r2SCAN predicts that Hf3Zr4TaN8 (space group R-3m, no. 166) has an energy above the convex hull of 84 meV per atom, an energy of cohesion of 7.31 eV per atom, a density of states at the Fermi level of 0.33 per eV per atom, a bare electronic specific heat coefficient γ of 12.5 mJ/(mol K²), a density of 10.6 g/cc and a heat of formation with spin-orbit effects included of -1.804 eV per atom.
PBEsol+DMFT predicts that BaSrCuO2F2 (space group Cmcm) has a Sommerfeld constant of 2.177 mJ/(mol K²).
r2SCAN predicts that Ca2CuSi (space group P21/m, no. 11) has an energy above the convex hull of 54 meV per atom, an energy of cohesion of 3.55 eV per atom, a density of states at the Fermi level of 0.45 per eV per atom, a bare electronic specific heat coefficient γ of 4.24 mJ/(mol K²) and a density of 2.95 g/cc.
r2SCAN+rVV10 predicts that TaNiTe2 (space group Pmna, no. 53) has an energy above the convex hull of 0.0 meV per atom, an energy of cohesion of 4.98 eV per atom, a density of states at the Fermi level of 0.41 per eV per atom, a bare electronic specific heat coefficient γ of 3.92 mJ/(mol K²), a density of 9.07 g/cc and a heat of formation with spin-orbit effects included of -0.413 eV per atom.